First-principles data

orthorhombic As2Zr (Pnma, no. 62) / r2SCAN meta-GGA / plasma energy (a) 2.1 eV / plasma energy (b) 2.0 eV / plasma energy (c) 1.2 eV
tetragonal LaMgSi2 (I4_1/amd, no. 141) / r2SCAN meta-GGA / plasma energy (a) 3.5 eV / plasma energy (c) 2.1 eV
tetragonal DyMgSn (I4/mmm, no. 139) / r2SCAN meta-GGA / plasma energy 3.2 eV / root mean square Fermi speed 0.53 ×10⁶ m/s / states of both spins at Fermi level 0.35 per eV per atom / electron phonon coupling lambda 0.21 / transport electron phonon coupling 0.22 / phonon energy below which half of the transport coupling lies 15 meV
C36 NbZn2 (P6_3/mmc, no. 194) / r2SCAN meta-GGA / plasma energy 2.5 eV / root mean square Fermi speed 0.36 ×10⁶ m/s / coupling weighted logarithmic mean phonon energy 20 meV / coupling weighted root mean square phonon energy 21 meV / lambda times mean square phonon energy 89 meV² / phonon energy below which half of lambda lies 21 meV
cubic Cu2HfIn (Fm-3m, no. 225) / r2SCAN meta-GGA / plasma energy 5.6 eV / root mean square Fermi speed 0.80 ×10⁶ m/s / states of both spins at Fermi level 0.30 per eV per atom / electron phonon coupling lambda 0.30 / transport electron phonon coupling 0.34 / phonon energy below which half of the transport coupling lies 10 meV
orthorhombic Mo2PtRh (Pmm2, no. 25) / r2SCAN meta-GGA / plasma energy 6.0 eV / root mean square Fermi speed 0.62 ×10⁶ m/s / states of both spins at Fermi level 0.53 per eV per atom / electron phonon coupling lambda 0.37 / transport electron phonon coupling 0.39 / phonon energy below which half of the transport coupling lies 22 meV
orthorhombic AuCa (Cmcm, no. 63) / r2SCAN meta-GGA / plasma energy 4.9 eV / root mean square Fermi speed 0.58 ×10⁶ m/s / states of both spins at Fermi level 0.68 per eV per atom / electron phonon coupling lambda 0.35 / transport electron phonon coupling 0.33 / phonon energy below which half of the transport coupling lies 7.6 meV
tetragonal AgAl2LaPt (P4/nmm, no. 129) / PBEsol + SOC / plasma energy (a) 4.6 eV / plasma energy (c) 2.3 eV